r2SCAN predicts that the Y-Pd-Pt-Ga compound Y$_2$Pd$_3$PtGa$_4$ in P$\bar{4}$m2, #115 has an E$_{hull}$ of 42 meV per atom, an energy of cohesion of 4.64 eV atom⁻¹, a density of states at the Fermi energy of 0.58 per eV per atom, a Sommerfeld constant without mass enhancement of 13.6 mJ/(mol K²), a ρ of 8.85 g/cm^3 and a SOC-corrected formation energy of -0.876 eV atom⁻¹.
r2SCAN gives Hf3Ir3GaGe2 in P-62m an E$_{hull}$ of 0.0 meV per atom, an energy of cohesion of 6.60 eV atom⁻¹, a density of states at the Fermi energy of 0.32 per eV per atom, a Sommerfeld constant without mass enhancement of 6.75 mJ/(mol K²), a ρ of 14.96 g/cm^3 and a SOC-corrected formation energy of -0.921 eV atom⁻¹.